Simulation summary

Ba₂Ag₂Al in Immm, No. 71
functional: PBEsol
unit cell volume (Z = 2): 285.8 Å³

CuP₂BiSe₆ in R3̄, No. 148
functional: PET-OMAD-S+D3(BJ) (machine-learned potential)
unit cell volume (hexagonal axes): 1358 Å³
number of formula units Z: 6
volume per atom: 22.64 Å³

Sc₄Zr₃O₁₂ in R3̄, No. 148
functional: PBE
unit cell volume (hexagonal axes): 698.8 Å³
number of formula units Z: 3

La₂Ni₄ZnGa₃ in P4̄m2, No. 115
functional: PBEsol
unit cell volume: 169.4 Å³
number of atoms in the cell: 10
volume per atom: 16.94 Å³

Sc3PdGaSn in I4/mmm
functional: r2SCAN
unit cell volume: 476.9 Å³
number of formula units Z: 4

TiW₂NiSi₄ in Pm, No. 6
functional: r2SCAN+rVV10
unit cell volume (Z = 1): 108.5 Å³

Au₆In₂Sn in C2/m, No. 12
functional: PET-OMat-S (machine-learned potential)
unit cell volume: 365.4 Å³
number of formula units Z: 2

CdMg₂ZnTe₄ in Cm, No. 8
functional: MACE-MPA-0 (machine-learned potential)
unit cell volume: 544.5 Å³
number of formula units Z: 2

Mn2TeCl2 in Ibam
functional: r2SCAN+rVV10
unit cell volume: 555.8 Å³
number of formula units Z: 4
volume per atom: 27.79 Å³

half-Heusler LuPtSb in F4̄3m, No. 216
functional: PBEsol
unit cell volume (12 atoms): 268.8 Å³

La₂Co₂Ge in R3̄m, No. 166
functional: r2SCAN+rVV10
unit cell volume (hexagonal axes, Z = 3): 357.3 Å³

rhombohedral graphite (C) in R3̄m, No. 166
functional: GFN1-xTB (tight binding)
unit cell volume (hexagonal axes): 51.32 Å³
number of atoms in the cell: 6
volume per atom: 8.553 Å³

Ruddlesden-Popper Sr₂TiO₄
functional: rigid-ion Morse (force field)
unit cell volume (14 atoms): 193.8 Å³

Nb₈Zn₂C₄AsP in Imm2, No. 44
functional: r2SCAN
unit cell volume: 456.9 Å³
number of atoms in the cell: 32

Ba₃MgP₂O in P4/mmm, No. 123
functional: PBE
unit cell volume (Z = 1): 228.5 Å³
volume per atom: 32.64 Å³

Pd₄Se₃S₅ in R3, No. 146
functional: PBEsol
unit cell volume (hexagonal axes): 640.3 Å³
number of formula units Z: 3
volume per atom: 17.79 Å³

CsKTeSe in P3m1, No. 156
functional: PET-OMat-S (machine-learned potential)
unit cell volume: 184.0 Å³
number of formula units Z: 1
volume per atom: 46.00 Å³

NiAl₂GeO₆ in P3̄m1, No. 164
functional: r2SCAN+U
unit cell volume: 388.8 Å³
number of atoms in the cell: 40

SrZnSbH in P3m1, No. 156
functional: r2SCAN+rVV10
unit cell volume: 83.96 Å³
number of formula units Z: 1

MgLu₄Pd₂Zn in R3̄m, No. 166
functional: PBE
unit cell volume (hexagonal axes): 518.1 Å³
number of formula units Z: 3

rock-salt ScS in Fm3̄m, No. 225
functional: vdW-DF-C09
unit cell volume (Z = 4): 137.6 Å³

TaMo₄ in R3̄m, No. 166
functional: PET-OMat-S (machine-learned potential)
unit cell volume (hexagonal axes, 15 atoms): 243.1 Å³

Ca(BrO₃)₂·H₂O in P2₁/c, No. 14
functional: r2SCAN0
unit cell volume: 610.6 Å³
number of formula units Z: 4

Co2NiSi6 in P-3m1
functional: PBE
unit cell volume: 116.4 Å³
number of formula units Z: 1
volume per atom: 12.93 Å³